Simulation summary

formula; space group; case; measured; theory; remark; result
CaRhAl; P6̄2m, No. 189; -; -; r2SCAN; -; intrinsic resistivity at 300 K 27.9 uOhm cm
CoS (cobalt monosulfide); P6₃/m, No. 176; -; -; r2SCAN; -; Fermi-level density of states 0.36 per eV per atom
Pm-3n W(111) on I41/amd YVO4(100); -; -; -; r2SCAN+rVV10; -; "closest atomic contact across the interface 1.95 Å; interfacial dipole -0.282 eV"
Dy2NiSb4; P-4m2; -; -; r2SCAN+rVV10; -; "shear modulus G 40 GPa; tensile modulus 103 GPa"
Y3Sc2InN6; P4mm; -; -; r2SCAN; -; "calculated widest DOS gap near the Fermi level EF 0.642 eV; calculated energy separation between the highest filled and lowest empty states 0.642 eV"
ScTiN₂; P4/mmm, No. 123; (100) face, half a layer of ScN termination above TiN; -; r2SCAN; -; surface energy per unit area 2.04 J/m^2
NaCu3Te2; R-3m; holes; -; r2SCAN with spin–orbit coupling; The undoped crystal's own electrons and holes change the coefficient by 10 μV/K or more up to 10¹⁸ per cm³ at 600 K and up to 10¹⁹ at 900 K, and the second set's often at heavier doping and lower temperature too. Those values, of which some even have their sign reversed, hang on the gap, and on giving electrons and holes the same relaxation time. r2SCAN usually makes a gap too narrow. HSE06 gives these bands a gap of 0.79 eV; "thermopower S with 1e+18 carriers/cm³ at 600 K 336 μV/K; thermopower S with 1e+19 carriers/cm³ at 600 K 333 μV/K; thermopower S with 1e+20 carriers/cm³ at 600 K 172 μV/K; thermopower S with 1e+21 carriers/cm³ at 600 K 112 μV/K"
monoclinic tungstic oxide; P2₁/c, No. 14; -3% uniaxial strain along [100]; unstrained WO3 (P21/c): smallest direct gap = 3.5 eV (direct optical gap, photoelectrochemical); HSE06; -; calculated lowest direct band-gap energy E_dir 3.109 eV